DFT results

Calculations on ScCo2Sn2 (Pmmn) with r²SCAN yield an electric field gradient (EFG) Vzz at scandium nuclei of 2.37 ×10²¹ V/m², a (Vxx − Vyy)/Vzz at the Sc site of 0.66, a size of the Sc NMR quadrupolar coupling CQ of 12.6 MHz and a highest Sc NQR frequency of 2.58 MHz.

Calculations on Mg2CdZnO4 (I-42m) with r²SCAN yield a size of the O NMR quadrupolar coupling CQ of 1.86 MHz and a highest O NQR frequency of 0.522 MHz.